| formula | space group | case | functional | remark | highest phonon wavenumber at q = 0 (without LO–TO splitting) [cm^-1] |
|---|---|---|---|---|---|
| cubic BaFeO₃ | - | -1.2% isotropic strain within the (111) plane | HSE | without LO-TO splitting | 470 |
| Mg₂Cd₂S₃Te | R3m, No. 160 | - | GGA-PBEsol | without LO-TO splitting | 373 |
| Mn₄Hg₂SeTe₅ | Cm, No. 8 | - | MACE-MPA-0 (machine-learned potential) | without LO-TO splitting | 201 |
| LaNi₅Al₂ | I4/mmm, No. 139 | - | HSE | without LO-TO splitting | 382 |
| AlH₂P₃O₁₀·2H₂O | P2/c, No. 13 | - | r²SCAN+rVV10 | without LO-TO splitting | 3722 |
| Ca₃Bi₃As₂PS₃ | Cm, No. 8 | - | PET-MAD-S 1.6 (machine-learned potential) | without LO-TO splitting | 253 |
| Ba₂YInS₅ | Cmc2₁, No. 36 | - | r²SCAN+rVV10 | without LO-TO splitting | 357 |
| Rb₂KTlI₄ | P2/m, No. 10 | - | N12 | without LO-TO splitting | 102 |
| Zn₃GaAlSe₆ | R3, No. 146 | - | r²SCAN | without LO-TO splitting | 347 |
| HfRuI6 | P-31m | -1.5% biaxial strain in the (0001) plane | r²SCAN+D3(BJ) | without LO-TO splitting | 199 |
| L12 ZrRh3 | Pm-3m | +2.4% biaxial strain in the (111) plane | HSE | without LO-TO splitting | 215 |
| IrNi | Pmmn, No. 59 | - | BEEF-vdW | without LO-TO splitting | 245 |